Computed values

I4/m Ta4N5(001) on Pn-3m SiC2N4(100)
functional: r²SCAN+rVV10
shortest distance across: 2.07 Å
interface dipole: -3.92 eV

cupric molybdate [P-1]
functional: r²SCAN shifted to the HSE06 gap
refractive index at 589 nm (nearly perpendicular to the ac plane): 2.07
refractive index at 589 nm (at 31° from a): 2.25
refractive index at 589 nm (at 15° from c): 2.31

Ca4Ni3Cu [Pmm2]
functional: r2SCAN
volume: 22.2 Å³ per atom

SnSbTe [R-3m]
functional: r²SCAN+rVV10
shear modulus: 18 GPa
Young's modulus: 44 GPa